DFT results

Within rigid-ion Morse (force field), Ba2TiZrO6 [P4/mmm, no. 123] is found to have a cell volume of 137.7 Å³ and a number of formula units Z of 1. NiBi2 [C2/m, no. 12] was studied in r2SCAN+rVV10, where its cell volume (Z = 4) equals 281.3 Å³ and its volume per atom equals 23.45 Å³.